According to r²SCAN + spin-orbit coupling, Ca3In2As4 in Pnnm, orthorhombic (remark: The undoped crystal's own electrons and holes change the coefficient by 10 μV/K or more up to 10¹⁸ per cm³ at 900 K, and the second set's often at heavier doping and lower temperature too. Those values hang on the gap, and on giving electrons and holes the same relaxation time. r2SCAN usually makes a gap too narrow. HSE06 gives these bands a gap of 0.82 eV) has an intrinsic electron or hole concentration at 300 K of 9.9e+12 cm^-3, an intrinsic electron or hole concentration at 600 K of 1.9e+16 cm^-3 and an intrinsic electron or hole concentration at 900 K of 4.4e+17 cm^-3. At the HSE06 + spin-orbit coupling level, BaCa2Bi2 in P-3m1 shows an intrinsic electron or hole concentration at 600 K of 8.6e+14 cm^-3 and an intrinsic electron or hole concentration at 900 K of 9.2e+16 cm^-3. According to HSE06 + spin-orbit coupling, AgMgInSe3 in Cm, monoclinic has an intrinsic electron or hole concentration at 900 K of 2.3e+16 cm^-3. At the HSE06 + spin-orbit coupling level, ZnInAsSe in R3m, rhombohedral shows an intrinsic electron or hole concentration at 600 K of 1.1e+15 cm^-3 and an intrinsic electron or hole concentration at 900 K of 4.5e+16 cm^-3. At the HSE06 + spin-orbit coupling level, TeSe4 in Cc shows an intrinsic electron or hole concentration at 600 K of 5.5e+15 cm^-3 and an intrinsic electron or hole concentration at 900 K of 3.5e+17 cm^-3. According to r²SCAN + spin-orbit coupling, SeS2 in P1, triclinic has an intrinsic electron or hole concentration at 900 K of 4.7e+15 cm^-3. According to r²SCAN + spin-orbit coupling, chalcopyrite-ordered InGaAs2 (remark: The undoped crystal's own electrons and holes change the coefficient by 10 μV/K or more up to 10¹⁸ per cm³ at 600 K and up to 10¹⁹ at 900 K, and the second set's often at heavier doping and lower temperature too. Those values, of which some even have their sign reversed, hang on the gap, and on giving electrons and holes the same relaxation time. r2SCAN usually makes a gap too narrow. HSE06 gives these bands a gap of 0.80 eV) has an intrinsic electron or hole concentration at 300 K of 3e+14 cm^-3, an intrinsic electron or hole concentration at 600 K of 6.8e+16 cm^-3 and an intrinsic electron or hole concentration at 900 K of 5.8e+17 cm^-3. At the HSE06 + spin-orbit coupling level, Mo2Se3S in P3m1, trigonal shows an intrinsic electron or hole concentration at 600 K of 8.9e+14 cm^-3 and an intrinsic electron or hole concentration at 900 K of 8.5e+16 cm^-3. At the r²SCAN + spin-orbit coupling level, ScIr3Si7 in R-3c, rhombohedral (remark: The undoped crystal's own electrons and holes change the coefficient by 10 μV/K or more up to 10²⁰ per cm³ at 300 K, up to 10²⁰ at 600 K and up to 10²⁰ at 900 K, and the second set's often at heavier doping and lower temperature too. Those values, of which some even have their sign reversed, hang on the overlap, and on giving electrons and holes the same relaxation time. HSE06 gives these bands no gap) shows an intrinsic electron or hole concentration at 300 K of 8.8e+19 cm^-3, an intrinsic electron or hole concentration at 600 K of 1.2e+20 cm^-3 and an intrinsic electron or hole concentration at 900 K of 1.9e+20 cm^-3. At the HSE06 + spin-orbit coupling level, orthorhombic AgInS2 shows an intrinsic electron or hole concentration at 900 K of 1.8e+15 cm^-3. At the HSE06 + spin-orbit coupling level, LaBiS3 in P2_1/m, monoclinic shows an intrinsic electron or hole concentration at 900 K of 3.3e+16 cm^-3. According to r²SCAN + spin-orbit coupling, Ag2HgSiSe2S2 in C2 (remark: The undoped crystal's own electrons and holes change the coefficient by 10 μV/K or more up to 10¹⁸ per cm³ at 600 K and up to 10¹⁹ at 900 K, and the second set's often at heavier doping and lower temperature too. Those values, of which some even have their sign reversed, hang on the gap, and on giving electrons and holes the same relaxation time. r2SCAN usually makes a gap too narrow. HSE06 gives these bands a gap of 1.25 eV) has an intrinsic electron or hole concentration at 600 K of 7.2e+16 cm^-3 and an intrinsic electron or hole concentration at 900 K of 1.1e+18 cm^-3. At the HSE06 + spin-orbit coupling level, rock-salt LaSb in Fm-3m, cubic shows an intrinsic electron or hole concentration at 300 K of 1.7e+20 cm^-3, an intrinsic electron or hole concentration at 600 K of 1.9e+20 cm^-3 and an intrinsic electron or hole concentration at 900 K of 2.1e+20 cm^-3. According to r²SCAN + spin-orbit coupling, ScB2C2 in Pbam, orthorhombic (remark: The undoped crystal's own electrons and holes change the coefficient by 10 μV/K or more up to 10²¹ per cm³ at 300 K, up to 10²¹ at 600 K and up to 10²¹ at 900 K, and the second set's often at heavier doping and lower temperature too. Those values, of which some even have their sign reversed, hang on the overlap, and on giving electrons and holes the same relaxation time. r2SCAN can close a real gap) has an intrinsic electron or hole concentration at 300 K of 6.5e+21 cm^-3, an intrinsic electron or hole concentration at 600 K of 6.5e+21 cm^-3 and an intrinsic electron or hole concentration at 900 K of 6.5e+21 cm^-3.